We ran r2SCAN+rVV10 on Zn4SeS3 (P-43m) and found that its lattice thermal conductivity κ_a at room temperature from r2SCAN BTE calculations is 21.72 W/mK, its r2SCAN lattice thermal conductivity κ_L in the b direction at room temperature from the phonon Boltzmann equation is 21.72 W/mK, its lattice thermal conductivity κ_L in the c direction at room temperature from the phonon BTE with the r2SCAN functional is 21.72 W/mK, its Λ_50 at room temperature (phonon BTE, r2SCAN) is 300.8 nm, its isotopically pure average lattice thermal conductivity at room temperature (r2SCAN, BTE) is 23.09 W/mK and its four-phonon contribution to the total scattering rate of heat-carrying phonons at room temperature (BTE, r2SCAN) is 15.3 %.

When SrCuSb2O5 (R-3) is calculated with r2SCAN, the volume per atom is 15.5 Å^3/atom.

We ran r2SCAN+rVV10 on a-Ge0.11As0.14Te0.27Se0.48 (remark: a learned potential made the glass) and found that its harmonic c_V at 500 K is 0.270 J/(g K) and its harmonic c_V at 600 K is 0.271 J/(g K).

When Gd2Zr2O7 (Fd-3m) is calculated with HSE06, on the structure from r2SCAN, the electronic contribution to the dielectric constant is 4.19.

We ran r2SCAN+rVV10 on RaMnSbF (#129) and found that its formation energy relative to the convex hull is 0.0 meV/atom, its E_coh per atom is 4.24 eV/atom, its crystallographic density D_x is 6.83 g/cm³ and its SOC-corrected formation energy is -2.031 eV/atom.

When BaPd2S4 (P21/m) is calculated with r2SCAN, the implicit (volume expansion) part of the temperature derivative of the energy gap at room temperature is 0.02 meV/K, the ΔE_g from zero-point lattice expansion is 0.00 meV and the lattice-expansion term of the band-gap renormalisation at room temperature is 6 meV.

We ran r2SCAN on SrPtZn2Ga (#44) and found that its calculated E_g is 0.00 eV.

We ran r2SCAN on K3Cu3As2 (#166) (T/K = 300) and found that its frequency below which phonons contribute 50% of κ_L is 30 1/cm and its frequency below which phonons contribute 90% of κ_L is 130 1/cm.

When CHF2KO4S2 (P21/c) is calculated with r2SCAN+rVV10, the electric field gradient (EFG) V_zz at potassium nuclei is 1.23 ×10²¹ V/m², the quadrupole asymmetry parameter for potassium is 0.91, the abs(C_Q) for K is 1.80 MHz, the highest pure quadrupole resonance frequency of potassium is 1.01 MHz, the electric field gradient (EFG) V_zz at hydrogen nuclei is 2.81 ×10²¹ V/m² and the quadrupole asymmetry parameter for hydrogen is 0.18.

When Cs4NaPu3O12 (#229) is calculated with HSE06, the calculated smallest direct gap is 2.31 eV.

When L12 NpGa3 is calculated with r2SCAN, the magnetic moment per atom is 0.00 μ_B/atom.

We ran r2SCAN+U on MgFeCrO4 (#74) and found that its 1D u_rms(Mg) at 0 K is 0.048 angstrom, its 1D u_rms(Fe) at 0 K is 0.039 angstrom, its 1D u_rms(Cr) at 0 K is 0.036 angstrom and its 1D u_rms(O) at 0 K is 0.051 angstrom.